Crystal & Symmetry & Method & Remark & Net moment per formula unit [μB] \\
\hline
MnAl$_{12}$Pb$_{16}$ & Cm, no. 8 & PBE & another spin order may be lower & 3.2 \\
Gd$_{2}$Mn$_{3}$Cu$_{9}$P$_{7}$ & P$\bar{6}$, no. 174 & r2SCAN & - & 9.20 \\
Co2Si & Fm-3m & PBEsol & other calculations of this phase find no net moment & 0.51 \\
LiMnPO$_{4}$ & R$\bar{3}$, no. 148 & HSE06 & not the ground state & 5.00 \\
CuCd$_{2}$ZnS$_{4}$ & I$\bar{4}$2m, no. 121 & r2SCAN & - & 0.00 \\
MnSn2F6 & Fmm2 & r²SCAN+rVV10 & - & 0.00 \\
keutschite (AgCu$_{2}$AsS$_{4}$) & - & r²SCAN+rVV10 & - & 0.00 \\
NbGaAl$_{2}$ & I$\bar{4}$m2, no. 119 & r2SCAN & - & 0.00 \\
CrZn$_{3}$ & I4/mmm, no. 139 & r2SCAN & other calculations of this phase find no net moment & 3.41 \\
NbW2ReS8 & P3m1 & LDA & doubtful & 0.00 \\
Sr$_{2}$La$_{2}$Sb$_{3}$ & I$\bar{4}$, no. 82 & r2SCAN & - & 0.00 \\
Cs$_{4}$CdCo$_{3}$F$_{12}$ & C2, no. 5 & PBE+U & another spin order may be lower & 3.0 \\
Nb2TiVO8 & Cmmm & HISS & another spin order may be lower & 3.0 \\
L10 FePt & - & LDA & - & 3.07 \\
Sr3MoO6 & P21/c & PBEsol & - & 0.00 \\
V$_{2}$FeC$_{2}$ & I4/mmm, no. 139 & r2SCAN & - & 0.00 \\
LiFeCrOsO$_{6}$ & R3, no. 146 & r2SCAN & - & 1.0 \\
MnV$_{2}$Co$_{6}$Ge$_{3}$ & Immm, no. 71 & r²SCAN+rVV10 & another spin order may be lower & 11.00 \\
Fe$_{7}$Ni & P4/mmm, no. 123 & PBEsol & another spin order may be lower & 17.42 \\
Fe$_{9}$GaGe$_{2}$ & I4/mmm, no. 139 & r2SCAN & - & 22.79 \\
RbNaCdO2 & I-4m2 & r2SCAN & - & 0.00 \\
Sc$_{3}$TiFe$_{2}$Si$_{4}$ & Cm, no. 8 & r2SCAN & - & 1.66 \\
SrCu$_{2}$O$_{4}$ & I4$_{1}$/a, no. 88 & PBEsol & - & 0.00 \\
Rb2MgMnH6 & P-3m1 & r2SCAN & - & 0.00 \\
Mg$_{11}$Zn$_{4}$TiS$_{16}$ & Fmm2, no. 42 & r2SCAN & the magnetic order is undecided & 1.88 \\
Co2TaGa & Fm-3m & r2SCAN & - & 2.0 \\
MnPt$_{5}$ & Cmmm, no. 65 & PBEsol+SOC & - & 4.49 \\
FeRuCoNi & Fmmm, no. 69 & AM05 & another spin order may be lower & 3.18 \\
Ba2BiBrCl6 & Immm & r²SCAN+rVV10 & - & 0.00 \\
MgBeSe$_{2}$ & I$\bar{4}$2d, no. 122 & r²SCAN+rVV10 & - & 0.00 \\
Na$_{2}$SnTeO$_{6}$ & P$\bar{3}$1c, no. 163 & r2SCAN & - & 0.00 \\
TaRu2Pt & P4/mmm & r2SCAN & - & 0.00 \\